DFT results

Ag2O (Fd-3m)
functional: PBEsol
volume of the conventional unit cell (Z = 8): 824.2 Å³

PtY2I2 (P-3m1)
functional: PBE
cell volume V: 174.5 Å³
number of atoms in the cell: 5

Ba3CoO4 (P21/m)
functional: r2SCAN+U
unit-cell volume: 309.8 Å³
number of atoms in the cell: 16

TaNaO3 (R3c)
functional: SCAN
unit cell volume (hexagonal axes): 352.8 Å³
number of formula units Z: 6
volume per atom: 11.76 Å³

SnYSr2N3 (P21/m)
functional: r2SCAN
volume of the unit cell: 535.6 Å³
number of atoms in the cell: 28
volume per atom: 19.13 Å³

Mo3Ni2K8O16 (P1)
functional: r2SCAN+U
volume of the conventional unit cell: 564.6 Å³
number of formula units Z: 1

AlGaIn2O6 (P-6m2)
functional: PBEsol
unit-cell volume: 112.1 Å³
number of formula units Z: 1
volume per atom: 11.21 Å³

In8CoSc2 (P4/mmm)
functional: GAM
volume of the conventional unit cell (Z = 1): 248.1 Å³